We ran PET-OMAD-S (machine-learned potential) on half-Heusler BiPtLu and found that its bulk elastic modulus is 100 GPa.